DFT results

[r2SCAN] FeCo4Ga (C2/m): shear modulus = 86 GPa, E-modulus = 223 GPa
[HSE06 + spin-orbit coupling] half-Heusler ScPdBi: undoped Seebeck coefficient at room temperature in the density-of-states scattering model = 391 μV K⁻¹, undoped Seebeck coefficient at 600 K in the density-of-states scattering model = 216 μV K⁻¹, undoped Seebeck coefficient at 900 K in the density-of-states scattering model = 159 μV K⁻¹
[PBEsol] V6WPt (I4/mmm) (remark: without LO-TO splitting): highest optical phonon frequency at Γ = 319 cm⁻¹
[PET-OMat-S (machine-learned potential)] Ga (Cmcm), at 6 GPa (remark: doubtful: it relaxed to a cell whose proportions differ from the given one's by over 8%): softest optical mode frequency at q = 0 (negative if unstable) = 72.52 cm⁻¹
[r2SCAN+rVV10] (1-10) BaCu2SnSeS3 surface (P1), terminated by Cu over SeS and, on the other side, terminated by Cu over 2 S: avg. surface energy γs = 0.42 J/m², average isotropic surface stress (positive = tensile) = 0.6 N/m
[r2SCAN] Ca6N3ICl2 (P-3m1): hole effective mass mh* in the (001) plane = 1.8 m0
[r2SCAN] GdScO2 (R-3m), at a pressure of 12 GPa: softest optical mode frequency at q = 0 (negative if unstable) = 129.8 cm⁻¹
[HSE06] CaAl4S7 (Pmn2_1), Al on the Ca site (Al_Ca): trap level Et − Ev (1+/0) = 2.29 eV, trap depth Ec − Et (1+/0) = 2.23 eV, trap level Et − Ev (0/1−) = 2.96 eV, trap depth Ec − Et (0/1−) = 1.56 eV
[r2SCAN+rVV10] TiSeS (R3m): V/N = 21 Å^3/atom
[r2SCAN with HSE06 band edges] LiMg4Os2H13 (P6_3/mmc), Mg on the Li site (Mg_Li) (remark: further charges may be stable): trap level Et − Ev (1+/0) = 4.20 eV, trap depth Ec − Et (1+/0) = 0.39 eV
[r2SCAN] Al8SbAs7 (F-43m): thermal-expansion term (dE_g/dT)_TE at room temperature = 0.01 meV/K, zero-point lattice expansion (ZPLE) contribution to the band gap ZPR = 7 meV, ΔEg(300 K) from thermal expansion (incl. zero-point) = 8 meV
[r2SCAN] Ti2PdZn2 (Cmmm) (remark: metallic, and in good metals electrons carry most of the heat): bulk-to-shear modulus ratio = 2.57, speed of sound (longitudinal) = 5.18 km/s, transverse sound velocity = 2.62 km/s, mean sound velocity vm = 2.94 km/s, Debye temperature = 353 K, minimum phonon thermal conductivity = 0.95 W/(m·K)
[r2SCAN] AgBS2 (I-42d): highest longitudinal-optic (LO) polar mode frequency = 681 cm⁻¹
[r2SCAN+rVV10] Y3In3TiSe8 (R-3m): B0 = 36 GPa
[r2SCAN+rVV10] Li3ScI6 (C2): n-type DOS effective mass = 5.7 m0, effective density of states at the conduction band edge at room temperature = 3.5e+20 cm⁻³, energy separation to the next conduction band = 0.01 eV, effective mass of a hole (m*h) = 1.4 m0, effective hole mass for density of states calculations = 3.1 m0, hole effective density of states (Nv) at room temperature = 1.3e+20 cm⁻³
[r2SCAN+U] W3O6(P2O7) (P21/m): W 5d contribution to N(EF) in states per eV per W atom = 0.090, P 3p contribution to N(EF) in states per eV per P atom = 0.001, O 2p contribution to N(EF) in states per eV per O atom = 0.007